## orthorhombic GaSnSe₃ in Cmc2₁
r²SCAN+rVV10 results
daylight through a 10 nm film: 48 %
width of hyperbolic range: 0.37 eV
mean interband ε2 from 800 to 2500 nm: 2.5

## palmierite-type Ba₃P₂O₈, shear strain of +6.75% between the [11̄00] and [112̄0] directions
PBEsol results
lowest optical phonon at the zone centre (negative if imaginary): 54.47 cm⁻¹
mean electronic relative permittivity: 3.381
long-wavelength refractive index (mean over directions): 1.839
expt.: unstrained Ba3P2O8 (R-3m): refractive index = 1.645 (at 589 nm, greatest principal value)

## orthorhombic ditantalum pentoxide in Pmmn
PET-MAD-S 1.6+D3(BJ) (machine-learned potential) results
lowest optical phonon at the zone centre (negative if imaginary): 18.55 cm⁻¹

## tetragonal TiNbV in P4/nmm
r2SCAN results
bulk modulus: 127 GPa

## monoclinic Rb₃AgNp₂S₆ in C2/m
r²SCAN+rVV10 shifted to the HSE06 gap results
refractive index at 589 nm (perpendicular to the ab plane): 2.25
refractive index at 589 nm (at 26° from a): 2.68
refractive index at 589 nm (at 26° from b): 3.25

## trigonal Sn₂PtSe₆ in P3̄1m, phosphorus-for-selenium substitution (P(Se)), 1 in every 18 substituted
LDA results
remark: doubtful: the moment doesn't fit the electron count, so bands are partly filled on this k-mesh
net spin moment of the cell: 0.859 μB
largest spin moment on one atom: 0.153 μB

## Nb2IrZn in Pmmm
r2SCAN results
absorption of a small sphere in water (400 to 700 nm): 12 μm²/μm³
absorption of a small sphere in water (700 to 1350 nm): 5.1 μm²/μm³

## a-Se₀.₄₇₁S₀.₂₈₉As₀.₁₂Ga₀.₁₂
r²SCAN+D3 results
remark: a learned potential made the glass
formation energy: -0.153 eV/atom

## trigonal barium zinc niobium oxide in P3̄m1, hydrogen in an interstitial position (Hᵢ)
r²SCAN with HSE06 band edges results
emission width at 300 K (hole capture at charge 0): 0.62 eV

## monoclinic Cs₃GeTeS₃ in C2/m
HSE06 results
computed band gap: 1.5 eV

## monoclinic LiMoO₂(PO₄) in P2₁/c
r2SCAN results
quadrupole coupling size (Mo): 4.85 MHz
highest NQR line (Mo): 1.29 MHz
field gradient Vzz (P): 1.70 ×10²¹ V/m²
field gradient's asymmetry (P): 0.79

## trigonal Eu₂TlIn₃ in P3m1
r2SCAN results
nearest neighbours (In–In): 2.97 Å
nearest neighbours (Tl–In): 2.99 Å
nearest neighbours (Eu–Tl): 3.29 Å
nearest neighbours (Eu–In): 3.30 Å

## rhombohedral Ba₇Ti₂Ta₄O₂₁ in R3̄m, temp. 600 K
r2SCAN results
lattice thermal conductivity (a): 2.2 W/(m K)
lattice thermal conductivity (b): 2.2 W/(m K)
lattice thermal conductivity (c): 1.7 W/(m K)

## hexagonal LuCo₆Ge₆ in P6/mmm
r2SCAN results
field gradient Vzz (Lu): -7.28 ×10²¹ V/m²
field gradient's asymmetry (Lu): 0.00
quadrupole coupling size (Lu): 614 MHz
highest NQR line (Lu): 132 MHz
field gradient Vzz (Co): -1.99 ×10²¹ V/m²
field gradient's asymmetry (Co): 0.38

## NaVTeO6 in P-31c
r2SCAN results
shear modulus: 30 GPa
Young's modulus: 78 GPa

## tetragonal manganese(II) hexafluoroarsenate in I4̄2d
r²SCAN+U and HSE06 results
electronic permittivity: 1.91
ionic permittivity: 2.57
refractive index: 1.38
birefringence: 0.016
reflectance below the gap: 0.026
electronic polarisability: 11.9 Å³ per formula unit

## orthorhombic PrSiP₃ in Pna2₁
r2SCAN results
mean electron mass: 0.62 electron masses

## orthorhombic LaScCu₃ in Cmcm
r2SCAN results
quadrupole coupling size (Sc): 6.99 MHz
highest NQR line (Sc): 1.49 MHz

## orthorhombic SnGeO₄ in Cmmm
PBEsol results
hole mass (harmonic mean over directions): 1.341 m_e

## Ga7As3Sb4 in Cm, Si substituting for Ga (site 5 of 7), 1 in 21
BEEF-vdW results
remark: doubtful
substitution energy: 1.0 eV

## Y2Pd12As7 in P-3
r2SCAN results
energy of formation: -0.6 eV per atom

## Rb3PO4 in Pnma
r²SCAN shifted to the HSE06 gap results
refractive index at long wavelengths: 1.57
electronic permittivity: 2.46
refractive index at 589 nm: 1.58
birefringence at long wavelengths: 0.004
birefringence at 589 nm: 0.004
Abbe number: 68

## SrCuZn(PO4)2 in P-1
r2SCAN results
gap slope with pressure: 7.6 meV/GPa
computed gap slope with log volume: -0.68 eV
computed least direct gap slope with log volume: -0.70 eV
log moment slope with log volume: 0.01
hydrostatic bulk modulus: 89.6 GPa

## kesterite Ag₂ZnGeS₄ in I4̄
r2SCAN results
shear modulus: 18.6 GPa
Young's modulus: 50.9 GPa
Poisson ratio: 0.37
density: 4.66 g/cm³
hydrostatic bulk modulus: 65.5 GPa
universal anisotropy index: 0.69
expt.: Ag2ZnGeS4 (tetragonal): density = 4.6799 g/cm³ (calculated from X-ray cell)